{"formula": "Bi1.5Lu0.5Ru2O7", "sg": "Fd-3m", "case": "chemically disordered alloy", "xc": "DFT (r2SCAN)", "mean nearest neighbour distances (Lu–O) [Å]": 2.39, "mean nearest neighbour distances (Bi–O) [Å]": 2.49}
{"formula": "Cr0.25Ta0.75", "sg": "Im-3m", "case": "chemically disordered alloy", "xc": "DFT (r2SCAN)", "mean nearest neighbour distances (Ta–Ta) [Å]": 2.83, "mean nearest neighbour distances (Ta–Cr) [Å]": 2.76, "mean nearest neighbour distances (Cr–Cr) [Å]": 2.71}
{"formula": "RuAl0.5Si0.5", "sg": "Pm-3m", "case": "chemically disordered alloy", "xc": "DFT (r2SCAN)", "mean nearest neighbour distances (Ru–Si) [Å]": 2.52, "mean nearest neighbour distances (Ru–Al) [Å]": 2.57}